beta-Ga2O3 (space group C2/m), F on O's site next to Hf on Ga's site
functional: DFT-HSE06
E_bind (positive means attraction) for Fermi level at the host's own trapped hole's level: -0.64 eV
E_bind (positive means attraction) for Fermi energy at mid-gap: -0.64 eV
E_bind (positive means attraction) for Fermi energy at the conduction band edge: -0.64 eV
E_bind (positive means attraction) for neutral defects: -0.64 eV

low quartz (SiO₂), nearest-neighbor V(O)–C(Si) pair
functional: PBE0
remark: some electrons of C_Si(-2) may be the host's own; the host may rearrange around C_Si(-2)
E_bind (positive means attraction) for C(Si) (q = -2) + V(O) (q = 0) -> (C(Si)–V(O)) (q = -2): 1.62 eV

zircon-type HfSiO₄, nearest-neighbor Ti(Hf)–N(O) pair
functional: PBE0
remark: N_O–Ti_Hf(+4) may not be converged; the host may rearrange around N_O–Ti_Hf(+4)
E_bind (positive means attraction) for N(O) (q = +4) + Ti(Hf) (q = 0) -> (N(O)–Ti(Hf)) (q = +4): 1.09 eV

2H-MoS₂ (space group P6₃/mmc), nearest-neighbor Hᵢ–Se(S) pair
functional: DFT-r2SCAN
E_bind (positive means attraction) for Se(S) (q = 0) + Hᵢ (q = +1) -> (Se(S)–Hᵢ) (q = +1): 0.06 eV
E_bind (positive means attraction) for Se(S) (q = 0) + Hᵢ (q = 0) -> (Se(S)–Hᵢ) (q = 0): 0.00 eV
E_bind (positive means attraction) for Se(S) (q = 0) + Hᵢ (q = -1) -> (Se(S)–Hᵢ) (q = -1): 0.03 eV

4H-SiC (space group P6₃mc), nearest-neighbor Mg(Si)–Al(Si) pair
functional: DFT-HSE06
E_bind (positive means attraction) for Al(Si) (q = -1) + Mg(Si) (q = +1) -> (Al(Si)–Mg(Si)) (q = 0): 0.39 eV
E_bind (positive means attraction) for Al(Si) (q = -1) + Mg(Si) (q = 0) -> (Al(Si)–Mg(Si)) (q = -1): 0.06 eV
E_bind (positive means attraction) for Al(Si) (q = -1) + Mg(Si) (q = -1) -> (Al(Si)–Mg(Si)) (q = -2): -0.28 eV
E_bind (positive means attraction) for Al(Si) (q = -1) + Mg(Si) (q = -2) -> (Al(Si)–Mg(Si)) (q = -3): -0.95 eV

CuAu-I ordered In₀.₅Ga₀.₅As (space group P4̄m2), nearest-neighbor V(Ga)–Te(As) pair, alloy with ordered site occupancy
functional: DFT-r2SCAN
remark: v_Ga can rearrange into a lower defect
E_bind (positive means attraction) for Te(As) (q = +1) + V(Ga) (q = -2) -> (Te(As)–V(Ga)) (q = -1): 1.07 eV
E_bind (positive means attraction) for Te(As) (q = +1) + V(Ga) (q = -3) -> (Te(As)–V(Ga)) (q = -2): 1.25 eV

baddeleyite (ZrO₂), nearest-neighbor Y(Zr)–Y(Zr) pair
functional: PBE0
remark: the host may rearrange around Y_Zr–Y_Zr(+1); the host may rearrange around Y_Zr(+1)
E_bind (positive means attraction) for Y(Zr) (q = 0) + Y(Zr) (q = +1) -> (Y(Zr)–Y(Zr)) (q = +1): 1.26 eV

sinoite (Si₂N₂O), nearest-neighbor V(O)–C(N) pair
functional: PBE0
E_bind (positive means attraction) for C(N) (q = 0) + V(O) (q = +2) -> (C(N)–V(O)) (q = +2): 0.05 eV
E_bind (positive means attraction) for C(N) (q = 0) + V(O) (q = +1) -> (C(N)–V(O)) (q = +1): 1.15 eV
E_bind (positive means attraction) for C(N) (q = 0) + V(O) (q = 0) -> (C(N)–V(O)) (q = 0): 0.24 eV
E_bind (positive means attraction) for C(N) (q = -1) + V(O) (q = 0) -> (C(N)–V(O)) (q = -1): 0.24 eV
E_bind (positive means attraction) for C(N) (q = -1) + V(O) (q = -1) -> (C(N)–V(O)) (q = -2): -0.43 eV

alpha-Al₂O₃ (space group R3̄c), nearest-neighbor Ga(Al)–Ca(Al) pair
functional: DFT-HSE06
E_bind (positive means attraction) for Fermi energy at the valence band edge: -0.04 eV
E_bind (positive means attraction) for Fermi energy at mid-gap: 0.02 eV
E_bind (positive means attraction) for neutral defects: 0.07 eV

diamond (C), nearest-neighbor Cᵢ–Be(C) pair
functional: DFT-HSE06
E_bind (positive means attraction) for Be(C) (q = -2) + Cᵢ (q = 0) -> (Be(C)–Cᵢ) (q = -2): 0.85 eV

zinc-blende BN, nearest-neighbor V(B)–Be(B) pair
functional: DFT-r2SCAN
remark: Be_B–v_B(-4) may not be converged; Be_B–v_B can rearrange into a lower defect; v_B(-3) may not be converged
E_bind (positive means attraction) for Be(B) (q = -1) + V(B) (q = -3) -> (Be(B)–V(B)) (q = -4): -2.28 eV

zinc-blende AlAs, nearest-neighbor Hᵢ–Te(As) pair
functional: DFT-r2SCAN
E_bind (positive means attraction) for Te(As) (q = +1) + Hᵢ (q = -1) -> (Te(As)–Hᵢ) (q = 0): 0.78 eV